Calculated properties

Sr₂GaSnAs (space group P2₁/m, no. 11) | r2SCAN+rVV10 | elastic constant (C11) 57.9 GPa | elastic constant (C12) 17.4 GPa | elastic constant (C13) 22.3 GPa | elastic constant (C22) 94.3 GPa | elastic constant (C23) 19.1 GPa | elastic constant (C33) 55.9 GPa